First-principles data

potassium manganese oxide K2MnO2 in C222_1
functional: r²SCAN
total spin moment: 0.00 μB/formula unit

CsKLiCuTe2 in P-4m2
functional: HSE06+D3
total spin moment: 0.00 μB/formula unit

europium magnesium antimonide EuMg2Sb2 in P-3m1
functional: r2SCAN+D4
remark: in its own antiferromagnetic order
total spin moment: 0.00 μB/formula unit

Ba11Te3Se6F4 in R-3m
functional: r2SCAN+rVV10
total spin moment: 0.00 μB/formula unit

half-Heusler MgPtSn
functional: LDA
total spin moment: 0.00 μB/formula unit

magnesium platinum germanide Mg3Pt3Ge4 in Im-3m
functional: r²SCAN
total spin moment: 0.00 μB/formula unit

intermetallic WTaCo6 in P-6m2
functional: WC
total spin moment: 0.00 μB/formula unit

copper cobalt chromium telluride CuCoCr2Te6 in P3m1
functional: r2SCAN+rVV10
remark: the magnetic order is undecided
total spin moment: 5.46 μB/formula unit

intermetallic Ni3Ag in Pmm2
functional: GGA-PBEsol
remark: another spin order may be lower
total spin moment: 1.52 μB/formula unit

iron molybdenum oxide Fe2MoO6 in I4/mmm
functional: GGA-PBE
total spin moment: 0.00 μB/formula unit

tridymite-type aluminum phosphate in P6_3mc
functional: r2SCAN+U
total spin moment: 0.00 μB/formula unit

Cu2SnBr6 in P-1
functional: r2SCAN+rVV10
total spin moment: 0.00 μB/formula unit

cobalt manganese oxide Co3Mn4O14 in Cc
functional: r2SCAN+U
remark: the magnetic order is undecided
total spin moment: 13.00 μB/formula unit

titanium gold arsenide TiAu5As in P4/mmm
functional: optPBE-vdW
remark: another spin order may be lower
total spin moment: 0.67 μB/formula unit

stannum indium sulfide in R3m
functional: HSE
total spin moment: 0.00 μB/formula unit

Ca6HfSe8 in Fm-3m
functional: r2SCAN+rVV10
total spin moment: 0.00 μB/formula unit

europium palladium germanide EuPdGe in P2_1/c
functional: r²SCAN
total spin moment: 6.97 μB/formula unit

kappa-Fe3AlC in Pm-3m
functional: r²SCAN
total spin moment: 5.26 μB/formula unit

NiPtF6 in R-3
functional: LDA
total spin moment: 2.0 μB/formula unit

palladium gallium fluoride PdGaF5 in Immm
functional: r²SCAN
total spin moment: 0.00 μB/formula unit

CrGeO4 in P-421m
functional: r²SCAN
remark: another spin order may be lower
total spin moment: 2.00 μB/formula unit

intermetallic TiCu2Ag6 in Immm
functional: HSEsol
remark: doubtful: the run may have ended in a false, metastable or unconverged electronic or spin state; another spin order may be lower
total spin moment: 1.93 μB/formula unit

barium magnesium sulfide BaMg2S3 in Immm
functional: r²SCAN
total spin moment: 0.00 μB/formula unit

rutile cobalt(II) fluoride
functional: r2SCAN+D3
remark: D3 may have made this false; in its own antiferromagnetic order
total spin moment: 0.00 μB/formula unit

intermetallic CaNbVIr2 in I-4m2
functional: r²SCAN
total spin moment: 0.23 μB/formula unit

CsRbSnO2 in P21/m
functional: r2SCAN+rVV10
total spin moment: 0.00 μB/formula unit

scandium hafnium nitride Sc4HfN4 in R-3m
functional: r2SCAN+rVV10
total spin moment: 0.00 μB/formula unit

nickel beryllium zinc germanide Ni3Be2ZnGe in Cmcm
functional: r²SCAN
total spin moment: 0.00 μB/formula unit

intermetallic Sc3Ga4Al7 in P4/mmm
functional: r²SCAN
total spin moment: 0.00 μB/formula unit

yttrium scandium fluoride YScF6 in P-1
functional: r²SCAN
total spin moment: 0.00 μB/formula unit

yttrium titanium tin oxide Y2TiSnO7 in Imma
functional: r2SCAN+rVV10
total spin moment: 0.00 μB/formula unit

Sr2LaTa3O11 in Pn-3
functional: PBE0
total spin moment: 0.00 μB/formula unit